{"compound": "Sc2AsSe", "space_group": "P63/mmc, #194", "method": "r²SCAN", "Allen-Dynes logarithmic average frequency ωln calculated with the r2SCAN functional [meV]": 22.4, "electron–phonon coupling constant times mean square phonon energy in r2SCAN [meV²]": 168}
{"compound": "RaUO3", "space_group": "Imma", "method": "r2SCAN+U", "nearest-neighbour bond length d(U–O) [Å]": 2.26, "nearest-neighbour bond length d(Ra–O) [Å]": 2.84}
{"compound": "Zr3In2Al", "space_group": "P4/mmm, #123", "method": "r²SCAN", "formation enthalpy [eV/atom]": -0.5}
{"compound": "Ba5MgAg4", "space_group": "P4/mmm, #123", "method": "r²SCAN", "absorption cross section per unit volume of a small sphere in water from 400 to 700 nm [μm²/μm³]": 21, "absorption cross section per unit volume of a small sphere in water from 700 to 1350 nm [μm²/μm³]": 17}